## orthorhombic FeB₄ [Pnnm, orthorhombic]
r²SCAN results
spin polarisation of the current, negative for the minority spin: 0.00 %
lowest plasma frequency of any direction: 2.37 eV
highest plasma frequency of any direction: 3.24 eV
resistivity times mean free path: 19.4 10⁻¹⁶ Ω m²
resistivity times mean free path, along the best axis: 16.9 10⁻¹⁶ Ω m²
resistivity times mean free path, along the worst axis: 27.4 10⁻¹⁶ Ω m²

## monoclinic Rb₂SiH₄ [P2₁/m, monoclinic]
r2SCAN shifted to the HSE06 gap results
refractive index at long wavelengths: 1.71
electronic permittivity: 2.91
refractive index at 589 nm: 1.77
birefringence at long wavelengths: 0.029
birefringence at 589 nm: 0.034
Abbe number: 14

## NbSb₂ (101̄)/LaRh₂ (111)
r2SCAN+rVV10 results
work of separation: 2.21 J/m²
shortest distance across: 2.52 Å
contact potential: 1.62 eV

## rhombohedral YScAu₄Al₂ [R3̄m, rhombohedral]
r²SCAN results
plasma frequency: 5.69 eV
rms Fermi velocity: 7.98 ×10⁵ m/s
resistivity times mean free path: 12.5 ×10⁻¹⁶ Ω m²
lowest plasma frequency: 5.13 eV
highest plasma frequency: 5.95 eV
resistivity times mean free path along best axis: 11.6 ×10⁻¹⁶ Ω m²

## rhombohedral K₃Ag₃CdBr₈ [R3̄m, rhombohedral]
r2SCAN+rVV10 results
energy above hull: 38 meV/atom
cohesive energy: 2.84 eV/atom
density: 4.42 g/cm³

## rhombohedral CsBiS₂ [R3̄m, rhombohedral]
r2SCAN+rVV10 results
theoretical band gap: 1.60 eV
expt.: CsBiS2 (β, CsSbS2 type, P21/c): band gap 1.43 eV

## orthorhombic Mg₂CdS₃ [Fdd2, orthorhombic], missing Mg atom, site 8a: 0 0 0
r2SCAN with HSE06 band edges results
remark: further charges may be stable
transition level above valence band (+4/+2): 0.20 eV
transition level below conduction band (+4/+2): 3.37 eV
transition level above valence band (-1/-2): 2.02 eV
transition level below conduction band (-1/-2): 1.55 eV

## 3R-Nb₂CS₂
r2SCAN+rVV10 results
electrons per atom (filled shells, Nb 4d): 3.9
electrons per atom (filled shells, C 2p): 3.2
band centre from the Fermi level (filled shells, C 2p): -4.59 eV
electrons per atom (filled shells, S 3p): 4.4
band centre from the Fermi level (filled shells, S 3p): -3.41 eV